DFT results

With DFT (r2SCAN), we obtain for the rubidium calcium iron fluoride Rb₂CaFeF₆ in No. 71 (start: r²SCAN) a band gap of the r2SCAN run from which G0W0 starts of 1.15 eV.